Simulation summary

Compound, Symmetry, Functional, Lowest ω_opt(Γ) (< 0 if imaginary) [cm-1]
ScZr₄Cd, "Cmmm, #65", DFT (PBEsol), 94.01